According to r2SCAN + spin-orbit coupling, Ga2Te2S in Imm2 has a undoped conductivity over relaxation time (a, 900 K) of 0.00042 ×10¹⁸ per Ω m s, a undoped conductivity over relaxation time (b, 900 K) of 0.00058 ×10¹⁸ per Ω m s and a undoped conductivity over relaxation time (c, 900 K) of 0.00020 ×10¹⁸ per Ω m s.